r2SCAN+U gives cubic thallium magnesium nickel fluoride (Tl₂MgNiF₆) in Fm3̄m, No. 225 an energy above hull of 4 meV/atom, a density of 7.38 g/cm³ and a formation energy with spin-orbit coupling of -2.587 eV/atom.
r2SCAN+rVV10 predicts that C21H15NS in P-1 has an energy above hull of 193 meV/atom, a cohesive energy of 5.35 eV/atom and a density of 1.39 g/cm³.
DFT (r2SCAN) gives YAuOSe in Cmme an energy above hull of 59 meV/atom, a cohesive energy of 5.34 eV/atom, a density of 8.41 g/cm³ and a formation energy with spin-orbit coupling of -2.105 eV/atom.
DFT (r2SCAN) predicts that trigonal sodium bismuth mercury fluoride (NaBiHgF₆) in P3, No. 143 has an energy above hull of 0.0 meV/atom, a cohesive energy of 3.40 eV/atom, a density of 7.74 g/cm³ and a formation energy with spin-orbit coupling of -2.311 eV/atom.